Mo7Hf (space group C2/m, no. 12) / r²SCAN / shear modulus 109 GPa / Young's modulus 286 GPa
Pr2Ni3Si5 (space group Ibam) / r²SCAN / shear modulus 85 GPa / Young's modulus 209 GPa
Zn3CaO4 (space group Cm, no. 8) / r²SCAN / shear modulus 26.3 GPa / Young's modulus 73.5 GPa / Poisson ratio 0.40 / density 4.78 g/cm³ / hydrostatic bulk modulus 123 GPa / universal anisotropy index 0.48
OsY3 (space group Pnma, no. 62) / r²SCAN / shear modulus 31.1 GPa / Young's modulus 80.8 GPa / Poisson ratio 0.30 / density 7.06 g/cm³ / hydrostatic bulk modulus 66.6 GPa / universal anisotropy index 0.25
NbW9 (space group R-3m) / r²SCAN / shear modulus 149 GPa / Young's modulus 384 GPa
Sr3Fe2O5F2 (space group I4/mmm) / r²SCAN / shear modulus 48 GPa / Young's modulus 127 GPa
tetragonal Heusler CoRh2Sb / r²SCAN / shear modulus 84 GPa / Young's modulus 221 GPa
Sb2TeI (space group R-3m) / r²SCAN+rVV10 / shear modulus 13 GPa / Young's modulus 34 GPa
Sc3MgRu2 (space group P4/mmm) / r²SCAN / shear modulus 43.4 GPa / Young's modulus 111 GPa / Poisson ratio 0.28 / density 5.29 g/cm³ / hydrostatic bulk modulus 80.7 GPa / universal anisotropy index 0.51
C13H9F2NO (space group P-1, no. 2) / r²SCAN+rVV10 / shear modulus 8.5 GPa / Young's modulus 21.7 GPa / Poisson ratio 0.28 / density 1.63 g/cm³ / hydrostatic bulk modulus 14.8 GPa / universal anisotropy index 2.4
ScRu2Ge (space group P4/mmm) / r²SCAN / shear modulus 87.5 GPa / Young's modulus 229 GPa / Poisson ratio 0.31 / density 9.10 g/cm³ / hydrostatic bulk modulus 199 GPa / universal anisotropy index 0.22
GaNb4C2As (space group P-6m2, no. 187) / r²SCAN / shear modulus 116 GPa / Young's modulus 290 GPa / Poisson ratio 0.25 / density 7.77 g/cm³ / hydrostatic bulk modulus 196 GPa / universal anisotropy index 0.58